First-principles data

According to r2SCAN, VIr3 (I4/mmm, No. 139) has a volume of the unit cell of 110.8 Å³ and a number of formula units Z of 2.
According to optB88-vdW, SrScNi2Ga2 (P-3m1) has a volume of the unit cell (6 atoms) of 115.5 Å³ and a volume per atom of 19.26 Å³.
At the HSE06+D3 level, ZrSe2I2 (C2/m, No. 12) shows a volume of the unit cell of 669.0 Å³ and a number of formula units Z of 4.
According to PBE, YFeCu (Imma, No. 74) has a volume of the unit cell (Z = 4) of 197.7 Å³.
At the PBEsol level, Hg2Zn2SeTe3 (P3m1, No. 156) shows a volume of the unit cell of 237.4 Å³, a number of formula units Z of 1 and a volume per atom of 29.68 Å³.
At the r2SCAN level, Pb2HgCrO6 (P2_1/m, No. 11) shows a volume of the unit cell (Z = 2) of 325.6 Å³.
At the PBE+D3(BJ) level, Zr3TiSe8 (Pmm2) shows a volume of the unit cell (12 atoms) of 299.5 Å³.
At the PBE level, U4Ge2C3 (P4/mmm, No. 123) shows a volume of the unit cell of 152.0 Å³ and a number of atoms in the cell of 9.
According to r2SCAN+SOC, Sc2RuCo (P4/mmm) has a volume of the unit cell (Z = 1) of 62.50 Å³.
According to r2SCAN, Ba2TiO4 (Ama2, No. 40) has a volume of the unit cell (Z = 4) of 513.5 Å³.
According to PET-MAD-S 1.6 (machine-learned potential), CsRbBr2F2 (I4mm, No. 107) has a volume of the unit cell of 348.4 Å³ and a number of formula units Z of 2.
At the PBEsol level, SrAgTeF (P4/nmm, No. 129) shows a volume of the unit cell of 174.8 Å³, a number of formula units Z of 2 and a volume per atom of 21.85 Å³.